DFT results

formula  space group  system  theory  result
CaAu$_2$Zn$_4$ intermetallic  P4$_2$/mnm  -  r2SCAN meta-GGA  bare intraband plasma frequency ħω_p 5.93 eV; unscreened plasma energy (minimum over polarisation directions) 5.79 eV; first (lowest) plasmon energy 11.05 eV; plasmonic quality factor −ε$_1$/ε$_2$ at 633 nm 0.54; solar absorptance of an opaque sample 29 %; luminous transmittance T$_{lum}$ for a 10 nm thin film 22 %
Sc$_4$RhPt$_2$Zn intermetallic  R$\bar{3}$m  -  r2SCAN meta-GGA  Re(ε) at 633 nm -4.4; imaginary part of the dielectric function at 633 nm 7.8
2H-MoSe2  P63/mmc  at 300 K  r2SCAN+rVV10  median group velocity of heat-carrying phonons along the direction of highest thermal conductivity 2.6 km s⁻¹; median phonon lifetime (heat-carrying modes, κ$_{max}$ direction) 28 ps
Bi3MnO6  Cmc21  -  r2SCAN+U  spontaneous polarization 22.8 μC/cm²; barrier height for polarisation switching, upper bound 36.0 meV per atom